Simulation summary

formula  symmetry  method  result
Cl6 F2 Ir1  P21/c  r2SCAN+rVV10  electron mass within layers 4.6 m_e; electron density of states mass 13 m_e; effective density of conduction states at 300 K 1.2e+21 per cm³; distance to the next conduction band of its spin 0.00 eV; hole mass 4.6 m_e; hole mass within layers 3.2 m_e
BiSAt  P21/m  r2SCAN+rVV10  electron mass within layers 0.19 m_e; electron density of states mass 0.34 m_e; effective density of conduction states at 300 K 5.1e+18 per cm³; distance to the next conduction band 0.92 eV; hole mass 1.2 m_e; hole mass within layers 1.0 m_e
H2 I1 Li1 S1  Pmma  r2SCAN+rVV10  electron mass within layers 0.95 m_e; electron density of states mass 0.65 m_e; effective density of conduction states at 300 K 1.3e+19 per cm³; distance to the next conduction band 0.16 eV; hole mass 1.4 m_e; hole mass within layers 1.1 m_e
C10H18Cu2N4O10  P-1  r2SCAN+rVV10  electron mass within layers 16 m_e; electron density of states mass 10 m_e; effective density of conduction states at 300 K 8.4e+20 per cm³; distance to the next conduction band of its spin 0.00 eV; distance to the conduction bottom of the other spin 0.80 eV; hole mass 9.4 m_e
NbBr3 (niobium(III) bromide)  P-1  r2SCAN+rVV10  electron mass within layers 3.8 m_e; electron density of states mass 6.7 m_e; effective density of conduction states at 300 K 4.3e+20 per cm³; distance to the next conduction band 0.23 eV; hole mass 1.7 m_e; hole mass within layers 1.2 m_e
In(NH3)(NH2)F2  P21/c  r2SCAN+rVV10  electron mass within layers 0.44 m_e; electron density of states mass 0.44 m_e; effective density of conduction states at 300 K 7.4e+18 per cm³; distance to the next conduction band 2.21 eV; hole mass 2.6 m_e; hole mass within layers 1.8 m_e
Cl4 Li1 Pd1  P-1  r2SCAN+rVV10  electron mass within layers 2.3 m_e; electron density of states mass 5.8 m_e; effective density of conduction states at 300 K 3.5e+20 per cm³; distance to the next conduction band of its spin 0.00 eV; hole mass 9.8 m_e; hole mass within layers 7.8 m_e
VOBr (vanadium(III) oxide bromide)  Pmmn  r2SCAN+U+rVV10  electron mass within layers 3.0 m_e; electron density of states mass 8.0 m_e; effective density of conduction states at 300 K 5.6e+20 per cm³; distance to the next conduction band of its spin 0.01 eV; hole mass 3.3 m_e; hole mass within layers 2.3 m_e